Crystal & Space group & Case & Method & Remark & Result \\
\hline
Pt2NiCu3 & Cm & -3% biaxial strain in the (001) plane, other dimensions held & PBEsol & doubtful & energy relative to the unstrained cell 40.20 meV/atom \\
GeOsS & Pmn2_1, no. 31 & - & r²SCAN & without LO-TO splitting & highest zone-center phonon frequency 446 cm⁻¹ \\